Simulation summary

compound	symmetry	case	theory	result	expt.
ordered Mg0.5Zn0.5O	R-3m	-	PBEsol	298.15 K entropy 37.08 J/(mol K)	-
ordered Cd0.5Zn0.5Se	P3m1	-	PBEsol	298.15 K entropy 80.46 J/(mol K)	-
gamma-MoC	-	at 5 GPa	PBEsol	298.15 K entropy 25.64 J/(mol K)	MoC (phase not stated) at ambient pressure: standard entropy = 8.2 cal/(mol K) (298 K)
Lu2 O8 P1 V1	I-4m2	-	PBEsol	298.15 K entropy 223.6 J/(mol K); directionally averaged long-wavelength refractive index 1.993; ne − no 0.169	-
ordered Ga0.75Al0.25P	P3m1	-	PET-OMAD-S (machine-learned potential)	298.15 K entropy 52.00 J/(mol K)	-
ZrHfN2	R-3m	-	PET-OMAD-S (machine-learned potential)	298.15 K entropy 83.64 J/(mol K)	-
CaGaSnH	P3m1	-	PET-OMAD-S (machine-learned potential)	298.15 K entropy 123.80 J/(mol K)	-
L10 PtCd	-	-	PBEsol	298.15 K entropy 83.48 J/(mol K)	-
ordered In0.75Al0.25P	P3m1	-	PBEsol	298.15 K entropy 59.56 J/(mol K)	-
wurtzite CuI	P63mc	-	PET-OMAD-S (machine-learned potential)	298.15 K entropy 89.52 J/(mol K)	CuI (marshite, F-43m): standard entropy = 96.6 J/(mol K) (298 K)
Ca2 Cl1 N1	R-3m	-	PET-OMAD-S (machine-learned potential)	298.15 K entropy 102.20 J/(mol K)	-
Al1 N3 Sc1 Y1	P3m1	-	PBEsol	298.15 K entropy 100.44 J/(mol K)	-
hexagonal-diamond Ge	P63/mmc	started as lonsdaleite	PBEsol	298.15 K entropy 32.45 J/(mol K)	Ge (phase not stated): standard entropy = 7.432 cal/(mol K) (298 K, crystalline)
Ga2 N1 P1	P-4m2	-	PBEsol	298.15 K entropy 89.96 J/(mol K)	-
K1 S2 Y1	R-3m	-	PBEsol	298.15 K entropy 126.76 J/(mol K)	-
tetragonal LaC2	-	-	PBEsol	298.15 K entropy 71.34 J/(mol K)	standard entropy = 73 J/(mol K) (tetragonal)